CeRu2CP in Cmcm by PBEsol → volume of the conventional unit cell 292.9 Å³, number of atoms in the cell 20
hexagonal CsTh6Al7Ge2Si9 in P-6m2 by r2SCAN → volume of the conventional unit cell (25 atoms) 560.0 Å³
orthorhombic PbB4O7 in Pmn21 by HSE06+D3 → unit cell volume (24 atoms) 201.4 Å³
monoclinic Lu2Si2O7 in P21/c by HSE06 → conventional cell volume 275.0 Å³, number of formula units Z 2